First-principles data

DFT-r2SCAN run on Ca2MnIr3 in R-3m finished: total magnetic moment = 0.00 μB per formula unit
r2SCAN+rVV10 run on BaSbSe2F in P-1 finished: magnetic moment = 0.00 μB/formula unit
DFT-r2SCAN run on GeReF8 in C2221 finished: net magnetic moment = 0.00 μB/formula unit
DFT-HSE06 run on GaPON2 in C2/m, #12 finished: total spin moment = 0.00 μB/formula unit
r2SCAN+rVV10 run on Pt2Ba3Sb2 in R-3m, #166 finished: magnetic moment per formula unit = 0.00 μB
DFT-r2SCAN run on Ba3Mn4Ni2P6 in I4/mmm finished: total magnetic moment per formula unit = 0.00 μB
DFT-r2SCAN run on Ce2SbON in Cmme, #67 finished: magnetic moment = 0.00 μB/formula unit
r2SCAN+rVV10 run on Au2Se in Pn-3m finished: net magnetic moment = 0.00 μB per formula unit
DFT-r2SCAN run on alpha-TiO in C2/m, #12 (remark: the magnetic order is undecided) finished: net moment = 0.00 μB/formula unit
HISS run on InCoIrHf in Imm2, #44 (remark: another spin order may be lower) finished: net magnetic moment = 1.01 μB per formula unit
r2SCAN+rVV10 run on CaKAs in F-43m, #216 finished: magnetic moment = 0.00 μB/formula unit
PBE+U run on Rh9Eu2B6 in P6/mmm, #191 (remark: another spin order may be lower) finished: total magnetic moment = 13.53 μB per formula unit